Computed values

| formula | symmetry | method | remark | heat of formation [eV atom⁻¹] | measured |
|---|---|---|---|---|---|
| SrSiO3 | P212121, #19 | r2SCAN | - | -3.2 | SrSiO3 (C2/c): formation enthalpy -389.8 kcal/mol (298 K) |
| Ba2AgO2F2 | I4/mmm, #139 | r2SCAN | - | -2.7 | - |
| Mg2CoCr3S8 | R-3m, #166 | r2SCAN | - | -1.1 | - |
| Rb3Ce2NdS6 | C2/m, #12 | r2SCAN+rVV10 | - | -2.1 | - |
| Ba3Ti2O6 | I4/mmm | LDA | doubtful: it includes the strain energy of another functional's geometry | -3.3 | - |
| TiGeO4 | Cm, #8 | PBEsol | - | -2.3 | - |
| inverse perovskite Ba3PbO | Pm-3m, #221 | r2SCAN+rVV10 | - | -1.6 | - |
| CaPd2GeSi | P4/nmm | MS1 | - | -0.7 | - |
| Li2SrOsCl8 | P-1, #2 | r2SCAN+rVV10 | - | -1.6 | - |
| InGeP | P63mc, #186 | HSE06 | doubtful: it includes the strain energy of another functional's geometry | 0.1 | - |
| Sr2CaSnTe4 | P2/m, #10 | PET-OMat-S (machine-learned potential) | - | -1.3 | - |
| Sr3SiH2 | Cmcm, #63 | r2SCAN+rVV10 | - | -0.5 | - |
| RhNiHg2 | P4/mmm, #123 | HSE06 | - | 0.1 | - |
| Cu2Ag3Au8 | P2/m | r2SCAN | - | 0.0 | - |
| CdZnSeTe | P3m1 | LDA | doubtful: it includes the strain energy of another functional's geometry | -0.4 | - |
| KYMg4Se6 | P-3m1, #164 | r2SCAN | - | -1.6 | - |